Calculated properties

Q: What does GGA-PBEsol give for Sn substituting for Al in Cs2LiAlCl6 (P-3m1) (16.7% Sn)?
A: The net magnetic moment of the simulation cell (spin only) is 1 μ_B and the largest local spin magnetic moment μ_spin is 0.282 μ_B.

Task: estimate the r²SCAN with spin–orbit coupling result for gold monofluoride (P2_1/m) (remark: The undoped crystal's own electrons and holes change the coefficient by 10 μV/K or more up to 10²⁰ per cm³ at 300 K, up to 10²⁰ at 600 K and up to 10²⁰ at 900 K, and the second set's often at heavier doping and lower temperature too. Those values hang on the overlap, and on giving electrons and holes the same relaxation time. r2SCAN can close a real gap. HSE06 gives these bands a gap of 0.23 eV).
Answer: S (undoped, τ ∝ 1/DOS, 300 K) 97 uV/K, S (undoped, τ ∝ 1/DOS, 600 K) 85 uV/K and S (undoped, τ ∝ 1/DOS, 900 K) 75 uV/K